First-principles data

Co2HfSi2 (I4/mmm, tetragonal) was studied in r2SCAN meta-GGA, where its field gradient Vzz (Hf) equals -3.45 ×10²¹ V/m², its field gradient's asymmetry (Hf) equals 0.00, its quadrupole coupling size (Hf) equals 281 MHz, its highest NQR line (Hf) equals 60.2 MHz, its field gradient Vzz (Co) equals -0.58 ×10²¹ V/m² and its field gradient's asymmetry (Co) equals 0.00.
Within G0W0 from r2SCAN, SrAl3 (P63/mmc) is found to have a lifetime of electrons at 2 eV by G0W0 of 9.6 fs, an inelastic mean free path of electrons at 2 eV by G0W0 of 3.4 nm, an inelastic mean free path of electrons at 5 eV by G0W0 of 0.8 nm, a lifetime of holes at 2 eV by G0W0 of 7.4 fs and an inelastic mean free path of holes at 2 eV by G0W0 of 2.7 nm.